SnRh4Sc5 (P4/mmm) by PET-OMAD-S (machine-learned potential) -> bulk modulus 113 GPa
MgY2F8 (C2/m), electron transport by HSE06+SOC -> highest power factor over relaxation time (300 K) 3.9 ×10¹⁰ W/(m K² s), highest power factor over relaxation time (600 K) 8.7 ×10¹⁰ W/(m K² s), highest power factor over relaxation time (900 K) 14 ×10¹⁰ W/(m K² s)